DFT results

We ran r²SCAN+rVV10 shifted to the HSE06 gap on Rb6SrBr8 in R-3 and found that its energy at which direct absorption first reaches 1 per micrometre is 5.39 eV, its calculated E_onset − Eg is 0.04 eV, its energy at which direct absorption first reaches 10 per micrometre is 6.25 eV, its direct contribution to the absorption coefficient at 589 nm is 0.00 per μm and its photovoltaic efficiency limit of a 0.5 μm film from direct optical transitions is 0.0 %. We ran r²SCAN+rVV10 shifted to the HSE06 gap on CsCaScBr6 in P312 and found that its energy at which direct absorption first reaches 1 per micrometre is 4.93 eV, its calculated E_onset − Eg is 0.00 eV, its energy at which direct absorption first reaches 10 per micrometre is 4.97 eV, its direct contribution to the absorption coefficient at 589 nm is 0.00 per μm and its photovoltaic efficiency limit of a 0.5 μm film from direct optical transitions is 0.0 %.